Compound & Symmetry & Functional & Centre of gravity of the occupied Pd 4d states with respect to the top of the valence band [eV] & Number of electrons in occupied 3p states per Cl atom & Centre of gravity of the occupied Cl 3p states with respect to the top of the valence band [eV] \\
\hline
orthorhombic Cl4CsPdTl & No. 47 & r2SCAN+rVV10 & -1.59 & 5.5 & -2.35 \\